Simulation summary

r2SCAN gives CdPbSn<sub>2</sub>Te<sub>4</sub> in P2/m a volume of the unit cell of 255.2 Å³ and a number of atoms in the cell of 8. r2SCAN+rVV10 predicts that Cs<sub>6</sub>Au<sub>2</sub>IBr<sub>3</sub> in C2/m has a volume of the unit cell of 1158 Å³ and a number of formula units Z of 2. LAK predicts that RbKNaCuF<sub>6</sub> in F-43m has a volume of the unit cell (40 atoms) of 560.5 Å³ and a volume per atom of 14.01 Å³. PW91 predicts that TiV<sub>2</sub>NbS<sub>8</sub> in Pm (remark: doubtful) has a volume of the unit cell (Z = 1) of 248.9 Å³ and a volume per atom of 20.75 Å³. SevenNet-l3i5 (machine-learned potential) predicts that FeCo<sub>3</sub>Ru<sub>4</sub>Ni<sub>6</sub> in Pm has a volume of the unit cell of 167.0 Å³, a number of atoms in the cell of 14 and a volume per atom of 11.93 Å³. SevenNet-0 (machine-learned potential) gives Ca<sub>2</sub>SO in P4/mmm a volume of the unit cell (4 atoms) of 76.94 Å³. AM05 gives yellow-phase caesium tin iodide a volume of the unit cell of 915.4 Å³, a number of formula units Z of 4 and a volume per atom of 45.77 Å³. HSE06 predicts that lanthanum orthoantimonate in C2/c has a volume of the unit cell of 333.0 Å³ and a number of atoms in the cell of 24.